Computed values

Calculations on orthorhombic Pb2Sb2S5 in Pnma, #62 with r²SCAN+rVV10 yield a bulk/shear modulus ratio of 2.23, a longitudinal wave velocity of 3.07 km s⁻¹, a speed of sound (transverse waves) of 1.62 km s⁻¹, a mean sound speed of 1.82 km s⁻¹, a characteristic Debye temperature Θ of 185 K and a minimal lattice thermal conductivity (k_min) of 0.41 W m-1 K-1.

Calculations on tetragonal MoPd4Pt5 in P4/mmm, #123 with r²SCAN yield a g(EF) of 1.34 per eV per atom.